Formula  Space group  Case  Functional  Remark  Result
ordered AlSb0.5As0.5  I-42d, tetragonal  Al-site vacancy, growth conditions giving the lowest defect formation energy  r2SCAN+rVV10 with HSE06 band edges  further charges may be stable  formation energy with Fermi level at valence band top (charge +1) 2.83 eV; formation energy with Fermi level at valence band top (charge 0) 3.32 eV; formation energy with Fermi level at valence band top (charge -1) 3.82 eV; formation energy with Fermi level at valence band top (charge -2) 4.54 eV; formation energy with Fermi level at valence band top (charge -3) 5.94 eV
Ni2PdGe4  R-3m, rhombohedral  -  r²SCAN  -  colour CIELAB (L*) 79; colour CIELAB (a*) 1; colour CIELAB (b*) -3; colour CIELAB (C*) 3
SrAg3Ga  I4mm, tetragonal  -  r²SCAN  -  field gradient Vzz (Sr) 0.32 ×10²¹ V/m²; field gradient's asymmetry (Sr) 0.00; quadrupole coupling size (Sr) 2.38 MHz; highest NQR line (Sr) 0.397 MHz; field gradient Vzz (Ga) -0.94 ×10²¹ V/m²; field gradient's asymmetry (Ga) 0.00
Ge  -  lattice vacancy complexed with a substitutional P dopant  HSE06  shallow levels aren't counted  highest stable charge 0 e; lowest stable charge -3 e
C4N2S2BrCl  Pnma, orthorhombic  -  r2SCAN+rVV10  -  electron density of states mass 8.5 m_e; effective density of conduction states at 300 K 6.2e+20 per cm³; distance to the next conduction band 0.00 eV; hole mass 2.6 m_e; hole density of states mass 2.5 m_e; effective density of valence states at 300 K 1e+20 per cm³
Sc3CoIn3Sn2  P-62m  -  r²SCAN  -  volume 22 Å³/atom
amorphous Ge29Sb14Se57  -  -  r2SCAN+rVV10  a learned potential made the glass; its conductivities tend to be high  Cahill-Pohl minimum thermal conductivity at 300 K 0.31 W/(m K); Cahill-Pohl minimum thermal conductivity at high temperature 0.31 W/(m K); longitudinal speed of sound 2.50 km/s; transverse speed of sound 1.39 km/s
FeCuZn6  P4/mmm  -  SevenNet-0 (machine-learned potential)  not the ground state  lowest optical phonon at the zone centre (negative if imaginary) 80.10 cm⁻¹
InGa2P2As  I-4m2  -  evGW0@r2SCAN  -  theoretical band gap 1.7 eV
I4/mmm Ba2ZrO4(001) on P42/mnm SnO2(100), fit 2  -  -  r2SCAN+rVV10  -  work of separation 0.492 J/m²; shortest distance across 2.71 Å; interface dipole -1.86 eV
Na3InO3  P21/c, monoclinic  -  r2SCAN, quasi-harmonic to first order  -  mean linear thermal expansion at 300 K by r2SCAN 19.4 10⁻⁶/K; mean Grüneisen parameter at 300 K by r2SCAN 1.24; thermal pressure coefficient at 300 K by r2SCAN 2.94 MPa/K
alpha-Bi2Mo3O12  -  Mo self-interstitial, growth conditions giving the lowest defect formation energy  r2SCAN with HSE06 band edges  further charges may be stable  formation energy with Fermi level at valence band top (charge +6) -9.37 eV; formation energy with Fermi level at valence band top (charge +5) -7.91 eV; formation energy with Fermi level at valence band top (charge +4) -5.58 eV; formation energy with Fermi level at valence band top (charge +3) -3.32 eV; formation energy with Fermi level at valence band top (charge +1) 2.24 eV
Pm-3m neodymium hexaboride (111)/Cmcm CsCuO(110) junction  -  -  r2SCAN+rVV10  -  shortest distance across 3.30 Å; interface dipole 2.32 eV
Cs3NaS  Pm-3m  -  PET-MAD-S 1.6 (machine-learned potential)  -  bulk modulus 8 GPa
AgAlSi2O6  C2/c, monoclinic  -  r²SCAN  -  field gradient Vzz (Si) -2.09 ×10²¹ V/m²; field gradient's asymmetry (Si) 0.11
MgRu2O8  P1  -  r2SCAN+rVV10  -  energy above hull 245 meV/atom; cohesive energy 4.51 eV/atom; density 3.29 g/cm³
Zr6In5Al  Immm  -  r²SCAN  -  colour CIELAB (L*) 73; colour CIELAB (a*) 3; colour CIELAB (b*) 0.00; colour CIELAB (C*) 3
Au3ZnGa2  Pmmn, orthorhombic  -  r²SCAN  -  colour CIELAB (L*) 87; colour CIELAB (a*) -2; colour CIELAB (b*) 1; colour CIELAB (C*) 2
C10H7ClN2O2  P21  -  r2SCAN+rVV10 shifted to the HSE06 gap  -  theoretical onset above band gap 0.26 eV; onset of direct absorption at 10 per μm 2.25 eV; direct absorption at 589 nm 0.00 per μm; efficiency of an ideal solar cell 0.5 μm thick by direct absorption 14.3 %
SrMgAl2Ge2  P-3m1, trigonal  -  r²SCAN  -  formation energy -0.3 eV/atom
CaMgIn  Pnma, orthorhombic  -  r²SCAN  -  shear modulus 18.9 GPa; Young's modulus 48.6 GPa; Poisson ratio 0.28; density 3.61 g/cm³; hydrostatic bulk modulus 36.4 GPa; universal anisotropy index 1.0
V(AsO4)F  P41, tetragonal  -  r2SCAN+U+rVV10  -  volume 12 Å³/atom
Gd7Pd3  P63mc, hexagonal  -  r²SCAN  -  states at the Fermi level 0.64 per eV per atom
Ga2Te3  Imm2, orthorhombic  -  r2SCAN+rVV10 and r2SCAN  -  hole Frohlich coupling 0.497; hole polaron binding 11 meV; hole polaron mass 0.69 m_e; mean longitudinal polar phonon 22 meV